When Ba₅Ge₂Br₂ [Cmce] is calculated with r2SCAN+rVV10, the average partial charge on barium by Bader partitioning is 1.19 e, the average partial charge on germanium by Bader partitioning is -2.07 e and the average partial charge on bromine by Bader partitioning is -0.91 e.
We ran r2SCAN on Co₃Pt₁₂Zn intermetallic [P4/mmm] and found that its average partial charge on cobalt by Bader partitioning is 0.79 e, its average partial charge on platinum by Bader partitioning is -0.26 e and its average partial charge on zinc by Bader partitioning is 0.80 e.